Simulation summary

compound & symmetry & case & method & result \\
\hline
hexagonal BaGeTeO6 & P-6c2 & point defect K_Ba & r2SCAN with HSE06 band edges & acceptor ionization energy (0/1−) 1.16 eV; (0/1−) defect level below the bottom of the conduction band 3.79 eV \\
TaNbS & P4/nmm & - & r2SCAN & width of the photon-energy range with hyperbolic dispersion 0.00 eV; absorptive part ε2 of the interband dielectric function averaged from 800 to 2500 nm 46 \\
Sr3In(BO3)3 & R-3 & (11-20) surface, ending in SrO over Sr & r2SCAN & outward displacement of the outermost Sr atoms relative to the slab centre -0.20 Å; outward displacement of the outermost O atoms relative to the slab centre -0.01 Å \\
tetragonal Zr5Ru & P4/mmm & - & r2SCAN & maximum ρλ over the transport axes 31.3 ×10⁻¹⁶ Ω m² \\
spinel zinc indate & - & - & r2SCAN & one-dimensional r.m.s. amplitude of vibration of zinc atoms at 298 K 0.078 Å; one-dimensional r.m.s. amplitude of vibration of indium atoms at 298 K 0.068 Å; one-dimensional r.m.s. amplitude of vibration of oxygen atoms at 298 K 0.074 Å \\
triclinic C13H14N4O5 & P-1 & - & r2SCAN+rVV10 shifted to the HSE06 gap & static index of refraction (electronic only) 1.90; electronic part of the relative permittivity (εel) 3.63; index of refraction n for 589 nm light 2.05; static electronic birefringence 0.718; birefringence (λ = 589 nm) 0.959; direct optical absorption onset E_onset at 1 μm⁻¹ 2.97 eV \\
orthorhombic Sc3CoZn & Fmmm & - & r2SCAN & rigidity modulus 24.5 GPa; modulus of elasticity in tension 66.4 GPa; Poisson's ratio (μ) 0.35; density ρ 4.65 g cm⁻³; B 75.0 GPa; universal anisotropy 4.4 \\
monoclinic indium(III) selenide & Cc & point defect Sn_In, on the 4a site, fractional coordinates 0.03, 0.26, 0.5 & r2SCAN+rVV10 with HSE06 band edges & no. of unpaired electrons for defect charge +1 0.00; no. of unpaired electrons for defect charge 0 1; no. of unpaired electrons for defect charge -1 0.00 \\
orthorhombic Pt3Zn5 & Cmmm & - & r2SCAN & E_f -0.5 eV per atom \\
orthorhombic Tm5Si2Sb2 & Cmce & point defect V_Si (q = 0), Si-rich chemical potentials & r2SCAN & E_f (unrelaxed) 3.57 eV \\
C12H24MgO2 & P-1 & - & r2SCAN+rVV10 & Pugh's ductility index (B/G) 2.22; longitudinal wave velocity 4.10 km/s; sound velocity vT (shear mode) 2.17 km/s; mean sound velocity vm 2.43 km/s; Debye temperature θD 366 K; theoretical minimum κL 1.2 W m-1 K-1 \\
trigonal La3ZnIn2 & P-3m1 & - & r2SCAN & maximum ρλ over the transport axes 28.6 ×10⁻¹⁶ Ω m² \\